Simulation summary

[PBEsol+DMFT at 600 K with a fixed double counting] MgMn₄AlB₄ (Pmmm), double counting: fixed, bands: pbesol, kelvin: 600: magnetic ions' share of the states at the poorer edge of the gap by DMFT, taken as 0 if there is no gap or a wide band sets it = 0.00 %
[r2SCAN+DMFT at 600 K with a fixed double counting] Mn₂FeSn₃ (Cmmm): magnetic ions' share of the states at the poorer edge of the gap by DMFT, taken as 0 if there is no gap or a wide band sets it = 0.00 %, mean lasting moment of the Mn atoms by DMFT = 2.77 μB
[r2SCAN+DMFT at 600 K with a fixed double counting] La2Co2Ag (P4/mbm), double counting: fixed, bands: r2scan, kelvin: 600: magnetic ions' share of the states at the poorer edge of the gap by DMFT, taken as 0 if there is no gap or a wide band sets it = 0.00 %
[r2SCAN+DMFT at 600 K with a fixed double counting] Sc3Co4Pd2In2Sn (Immm), double counting: fixed, bands: r2scan, kelvin: 600: magnetic ions' share of the states at the poorer edge of the gap by DMFT, taken as 0 if there is no gap or a wide band sets it = 0.00 %
[PBEsol+DMFT at 600 K] BaV₄O₉ (P2/c): magnetic ions' share of the states at the poorer edge of the gap by DMFT, taken as 0 if there is no gap or a wide band sets it = 0.00 %